Simulation summary

Task: estimate the GGA-PBEsol result for YScAl2O6 (space group P-3m1).
Answer: unit cell volume (10 atoms) 110.1 Å³

Task: estimate the GGA-PBEsol result for Ba2Sc8Ir5Al3 (space group I4/mmm).
Answer: cell volume V (Z = 2) 762.1 Å³

Q: What does r²SCAN give for AuCrS2 (space group R3m)?
A: The unit-cell volume (hexagonal axes, 12 atoms) is 217.3 Å³.

Task: estimate the r2SCAN+U result for NiMgO₂ (space group I4₁/amd).
Answer: unit-cell volume 147.0 Å³ and number of atoms in the cell 16

Q: What does BEEF-vdW give for BaInGe (space group P3m1)?
A: The conventional cell volume is 99.25 Å³, the number of atoms in the cell is 3 and the volume per atom is 33.08 Å³.

Task: estimate the GGA-PBE result for Th2Pa2U (space group C2/m).
Answer: volume of the conventional unit cell 270.2 Å³, number of formula units Z 2 and volume per atom 27.02 Å³

Task: estimate the GGA-PBEsol result for BAl₂N₃ (space group P3̄m1).
Answer: cell volume V (Z = 1) 43.71 Å³

Q: What does PET-OMAD-S (machine-learned potential) give for ordered Ta₀.₅Nb₀.₅As₀.₅P₀.₅ (space group Imm2)?
A: The unit cell volume is 130.8 Å³, the number of atoms in the cell is 8 and the volume per atom is 16.35 Å³.

Q: What does SevenNet-l3i5 (machine-learned potential) give for TlSbTe2 (space group C2/m)?
A: The cell volume V (8 atoms) is 278.1 Å³.

Task: estimate the GFN1-xTB (tight binding) result for In2Ga2NAs3 (space group Cm).
Answer: unit cell volume 347.8 Å³ and number of atoms in the cell 16

Q: What does MACE-MPA-0+D3(BJ) (machine-learned potential) give for ordered Hf₀.₅Zr₀.₅O₂ (space group Cmmm)?
A: The unit cell volume (12 atoms) is 154.3 Å³.

Task: estimate the EAM (force field) result for Pt₃Cu₅ (space group P4/mmm).
Answer: cell volume V 98.19 Å³ and number of atoms in the cell 8

Task: estimate the r²SCAN result for FeCa₂O₃ (space group Immm) (remark: not the ground state).
Answer: cell volume V (Z = 2) 148.6 Å³

Q: What does r²SCAN give for TlPdTiLi (space group F4̄3m)?
A: The volume of the conventional unit cell (16 atoms) is 259.7 Å³.

Task: estimate the PBE0 result for calciotantite (Ta₄CaO₁₁).
Answer: unit cell volume 410.2 Å³ and number of atoms in the cell 32

Task: estimate the HSE result for TaCu₃SeS₃ (space group R3m).
Answer: unit cell volume (hexagonal axes) 532.3 Å³ and number of atoms in the cell 24